Q: What does r2SCAN with HSE06 band edges give for interstitial Ni in 2H-BaNiO3 (P63/mmc)?
A: The full width at half maximum of the emission band at 300 K for hole capture at charge +1 is 0.43 eV.

Q: What does r2SCAN+rVV10 give for a (010)-oriented triclinic As2Te3O11 surface (P-1, no. 2) (O-terminated, with Te, a half-occupied layer of O and As beneath, from the bulk band edges)?
A: The surface electron affinity χ is 2.93 eV.

Task: estimate the r2SCAN result for hexagonal BiTi2As (P63/mmc, no. 194).
Answer: ε′(633 nm) 9.7 and ε_2 at 633 nm 15

Q: What does r2SCAN give for HfTiMoZn (P4mm)?
A: The E_f is -0.19 eV per atom.